First-principles data

UFe2Si2 [I4/mmm], biaxially strained by +0.75% in the (001) plane; GGA-PBEsol; strain along the (001) plane normal -0.500 %